Computed values

Q: What does hybrid DFT (HSE06) give for Rb2ZnSiS4 (space group C2)?
A: The unit cell volume (16 atoms) is 462.2 Å³.

Task: estimate the DFT (r2SCAN) result for calcium-ferrite-type CaGa2O4 (space group Pnma).
Answer: unit cell volume (28 atoms) 287.3 Å³

Task: estimate the PET-OMAD-S (machine-learned potential) result for monoclinic In4PAs3 (space group No. 6).
Answer: unit-cell volume 220.1 Å³ and number of formula units Z 1

Task: estimate the DFT (PBEsol) result for Tl2Ga2Te3 (space group R-3m).
Answer: conventional cell volume (hexagonal axes, Z = 3) 669.5 Å³

Task: estimate the DFT (r2SCAN) result for tetragonal MoBO4 (space group No. 82).
Answer: conventional cell volume (12 atoms) 169.5 Å³

Task: estimate the DFT (PBEsol) result for AgCu2PTe4 (space group P1).
Answer: volume of the unit cell 416.7 Å³, number of formula units Z 2 and volume per atom 26.04 Å³

Q: What does hybrid DFT (HSE06) give for monoclinic Mg4Pt2PdZn (space group No. 12)?
A: The cell volume V is 256.3 Å³, the number of atoms in the cell is 16 and the volume per atom is 16.02 Å³.

Q: What does MACE-MPA-0 (machine-learned potential) give for tetragonal Sc2FeGa4Ge2 (space group No. 139)?
A: The unit cell volume is 314.7 Å³, the number of atoms in the cell is 18 and the volume per atom is 17.48 Å³.

Task: estimate the PET-OMAD-S (machine-learned potential) result for Cu3PSe4 (space group Pmn21).
Answer: volume of the conventional unit cell (Z = 2) 318.8 Å³

Task: estimate the SevenNet-l3i5 (machine-learned potential) result for tetragonal Ir5Ru (space group No. 123).
Answer: cell volume (6 atoms) 86.53 Å³

Q: What does MACE-MPA-0 (machine-learned potential) give for LiF?
A: The volume of the unit cell is 68.92 Å³, the number of atoms in the cell is 8 and the volume per atom is 8.616 Å³.

Task: estimate the DFT (r2SCAN) result for orthorhombic WRe2B (space group No. 63).
Answer: unit cell volume 201.3 Å³ and number of atoms in the cell 16

Q: What does r2SCAN+U give for triclinic Ga2CrO5 (space group No. 2)?
A: The unit cell volume is 340.2 Å³, the number of formula units Z is 4 and the volume per atom is 10.63 Å³.

Q: What does HSE06+D3 give for monoclinic C4H3N3 (space group No. 7)?
A: The volume of the unit cell (Z = 2) is 217.7 Å³.

Q: What does PET-OMat-S (machine-learned potential) give for CuCo2CrO4 (space group C2/m)?
A: The volume of the conventional unit cell (Z = 2) is 168.7 Å³.

Q: What does MACE-MPA-0 (machine-learned potential) give for rhombohedral In5Ga2Sb7 (space group No. 160)?
A: The unit cell volume (hexagonal axes) is 1440 Å³ and the number of atoms in the cell is 42.

Task: estimate the DFT (PBEsol) result for antifluorite Na2Te.
Answer: cell volume V (Z = 4) 381.3 Å³

Q: What does r2SCAN+D3(BJ) give for monoclinic HfNbTe4 (space group No. 10)?
A: The volume of the conventional unit cell (Z = 1) is 169.9 Å³ and the volume per atom is 28.31 Å³.

Task: estimate the r2SCAN+rVV10 result for NiZrF6 (space group R-3).
Answer: unit cell volume (hexagonal axes, Z = 3) 315.1 Å³

Task: estimate the PET-OMAD-S (machine-learned potential) result for cubic ScPd (space group No. 221).
Answer: unit cell volume 34.81 Å³ and number of formula units Z 1

Q: What does EAM (force field) give for FeCoPtPd (space group Pmmm)?
A: The unit cell volume is 51.85 Å³, the number of atoms in the cell is 4 and the volume per atom is 12.96 Å³.

Q: What does DFT (r2SCAN) give for triclinic GaTi5Se8 (space group No. 1)?
A: The cell volume is 303.5 Å³ and the number of formula units Z is 1.

Task: estimate the vdW-DF3-opt1 result for trigonal Pb2GeBr6 (space group No. 162).
Answer: unit cell volume 294.2 Å³ and number of atoms in the cell 9

Q: What does PBE+D3 give for orthorhombic InGa3N4 (space group No. 38)?
A: The unit cell volume is 204.0 Å³ and the number of formula units Z is 2.

Task: estimate the hybrid DFT (HSE06) result for tetragonal MgCu2GeSe4 (space group No. 121).
Answer: conventional cell volume 365.3 Å³, number of formula units Z 2 and volume per atom 22.83 Å³

Task: estimate the DFT (PBE) result for KPt2Te2 (space group I4/mmm).
Answer: unit-cell volume 268.4 Å³ and number of atoms in the cell 10

Q: What does SevenNet-l3i5 (machine-learned potential) give for cubic Cu2Te (space group No. 225)?
A: The volume of the unit cell is 232.2 Å³ and the number of formula units Z is 4.

Q: What does DFT (r2SCAN) give for CrAs (space group P63/mmc)?
A: The cell volume V (Z = 2) is 66.84 Å³.

Task: estimate the PBE+D2 result for cubic Sr2InPO6 (space group No. 225).
Answer: volume of the unit cell (Z = 4) 466.3 Å³

Q: What does r2SCAN+U give for tetragonal Mg30NiMnO32 (space group No. 123)?
A: The volume of the conventional unit cell is 597.8 Å³ and the number of formula units Z is 1.

Q: What does DFT (r2SCAN) give for cubic Ta3Zn (space group No. 223)?
A: The volume of the unit cell is 136.1 Å³ and the number of formula units Z is 2.

Q: What does DFT (PBE) give for hexagonal SnSb (space group No. 187)?
A: The volume of the unit cell is 55.37 Å³, the number of formula units Z is 1 and the volume per atom is 27.68 Å³.